{"formula": "MgPtCd2", "sg": "Fm-3m", "xc": "r2SCAN, for the best-conducting or the mean polarisation", "lowest plasmon energy ħω_p (highest-conductivity or averaged polarization) [eV]": 2.15}
{"formula": "Pb3Zn17S17", "sg": "P3m1", "xc": "r2SCAN, for the best-conducting or the mean polarisation", "remark": "above a zero of ε1 at 1.33 eV that is too damped to count", "lowest plasmon energy ħω_p (highest-conductivity or averaged polarization) [eV]": 16.72}
{"formula": "ScZrSi3", "sg": "Pmmn", "xc": "r2SCAN, for the best-conducting or the mean polarisation", "lowest plasmon energy ħω_p (highest-conductivity or averaged polarization) [eV]": 17.55}
{"formula": "BaTl2Pb2", "sg": "I4/mmm", "xc": "r2SCAN, for the best-conducting or the mean polarisation", "lowest plasmon energy ħω_p (highest-conductivity or averaged polarization) [eV]": 9.92}